DFT results

CaFeRuSi2 (I-4m2) by r2SCAN → mean spins with what they induce (Fe) 2.25 μB